Compound; Space group; Method; Remark; Result
Mn2Sc; Fd-3m, no. 227; r2SCAN; -; "C11 128 GPa; C12 29.6 GPa; C44 60.3 GPa"
rocksalt thulium antimonide; -; r2SCAN+rVV10; -; "C11 172 GPa; C12 18.7 GPa; C44 30.9 GPa"
AlPO4 (aluminum phosphate); C2, no. 5; r2SCAN; -; C46 0.8 GPa
Ti2MnNiO6; R3, no. 146; r2SCAN+U; -; "C11 335 GPa; C12 163 GPa; C13 115 GPa; C33 264 GPa; C44 72.5 GPa; C14 8.4 GPa"
InGeF5; Immm, no. 71; r2SCAN; elastically unstable; "C11 187 GPa; C12 39.2 GPa; C13 17.7 GPa; C22 99.4 GPa; C23 17.1 GPa; C33 251 GPa"
Pd2Ag2Ga7; C2/m; r2SCAN; -; "C44 20.2 GPa; C55 30.1 GPa; C66 39.6 GPa; C15 15.6 GPa; C25 -9.3 GPa; C35 8.2 GPa"
Zn4ZrMg2; Immm, no. 71; r2SCAN; -; "C11 95.5 GPa; C12 44.9 GPa; C13 62.2 GPa; C22 176 GPa; C23 38.7 GPa; C33 135 GPa"
GeSi2Se6; C2/c, no. 15; r2SCAN+rVV10; -; "C44 19.1 GPa; C55 21.6 GPa; C66 36.1 GPa; C15 11.4 GPa; C25 6.3 GPa; C35 -3.7 GPa"
InAg2Sr2; C2/c, no. 15; r2SCAN; -; "C11 60.1 GPa; C12 25.4 GPa; C13 34.2 GPa; C22 61.5 GPa; C23 29.9 GPa; C33 61.6 GPa"
InZnAgZr; Pmmm, no. 47; r2SCAN; -; "C11 124 GPa; C12 94.3 GPa; C13 97.1 GPa; C22 127 GPa; C23 64.9 GPa; C33 145 GPa"
Mn5Si2; P41212; r2SCAN; -; "C11 215 GPa; C12 24.4 GPa; C13 40.6 GPa; C33 199 GPa; C44 67.6 GPa; C66 78.8 GPa"
CsBiGeS4; P21/c; r2SCAN+rVV10; -; "C11 54.3 GPa; C12 6.4 GPa; C13 9.2 GPa; C22 47.8 GPa; C23 7.1 GPa; C33 42.0 GPa"
C13H13NO2S; P21, no. 4; r2SCAN+rVV10; -; "C44 2.9 GPa; C55 4.4 GPa; C66 7.0 GPa; C15 -0.1 GPa; C25 0.1 GPa; C35 0.6 GPa"
C12H12CoO6; P21/c; r2SCAN+rVV10; -; C46 -6.7 GPa
Zr(Se2O5)(SeO4); Cc; r2SCAN; -; "C11 82.5 GPa; C12 27.7 GPa; C13 37.0 GPa; C22 58.9 GPa; C23 23.0 GPa; C33 48.9 GPa"
K2MnF5·H2O; P21/m; r2SCAN+U; -; "C11 36.9 GPa; C12 18.7 GPa; C13 10.7 GPa; C22 80.5 GPa; C23 22.6 GPa; C33 17.5 GPa"
Cu2CdGeSe2S2; Fmm2; r2SCAN; -; "C44 35.6 GPa; C55 36.7 GPa; C66 16.3 GPa"
Sn3In2Rh6B2; P-62m, no. 189; r2SCAN; -; "C11 249 GPa; C12 116 GPa; C13 91.1 GPa; C33 346 GPa; C44 69.3 GPa"
SnZnMg5; P4/mmm, no. 123; r2SCAN; -; "C11 81.6 GPa; C12 21.3 GPa; C13 36.0 GPa; C33 69.5 GPa; C44 28.7 GPa; C66 20.6 GPa"
UAsTe; P4/nmm, no. 129; r2SCAN+rVV10; -; "C11 127 GPa; C12 54.2 GPa; C13 52.0 GPa; C33 101 GPa; C44 45.4 GPa; C66 65.0 GPa"
PbFe3O13P3; P21/m, no. 11; r2SCAN+U; -; C46 -2.8 GPa
PbMoO3(SeO3); P-1; r2SCAN; -; "C24 0.0 GPa; C25 1.4 GPa; C26 2.2 GPa; C34 -1.3 GPa; C35 8.3 GPa; C36 0.2 GPa"
Ga5Cu2Sr; Immm, no. 71; r2SCAN; -; "C11 121 GPa; C12 52.5 GPa; C13 31.4 GPa; C22 157 GPa; C23 42.0 GPa; C33 132 GPa"
LaCrO4F; C2/m; r2SCAN; -; C46 1.2 GPa
InMnTl2O6; P1, no. 1; r2SCAN; -; "C45 -2.4 GPa; C46 -8.0 GPa; C56 -2.7 GPa"
Sr2MnO6H6; P21/c, no. 14; r2SCAN+U; -; "C11 75.8 GPa; C12 44.1 GPa; C13 36.8 GPa; C22 100 GPa; C23 38.0 GPa; C33 84.0 GPa"
Ga2Y3Ca; Pmc21, no. 26; r2SCAN; -; "C44 36.0 GPa; C55 44.2 GPa; C66 29.4 GPa"
ZnAlAsS; R3m; r2SCAN; -; "C11 136 GPa; C12 46.8 GPa; C13 39.3 GPa; C33 149 GPa; C44 35.2 GPa; C14 -13.0 GPa"
Hf3CS3; P21/m, no. 11; r2SCAN; -; "C11 182 GPa; C12 62.5 GPa; C13 31.5 GPa; C22 251 GPa; C23 30.3 GPa; C33 212 GPa"
AlGa6La; P4/mmm, no. 123; r2SCAN; -; "C11 91.6 GPa; C12 76.2 GPa; C13 37.9 GPa; C33 155 GPa; C44 51.7 GPa; C66 3.2 GPa"
AlBa2Ge2; Ibam, no. 72; r2SCAN; -; "C44 12.6 GPa; C55 20.2 GPa; C66 13.8 GPa"
NbInBaO5; C2/c, no. 15; r2SCAN; elastically unstable; "C44 9.4 GPa; C55 65.1 GPa; C66 31.2 GPa; C15 55.6 GPa; C25 10.0 GPa; C35 -12.0 GPa"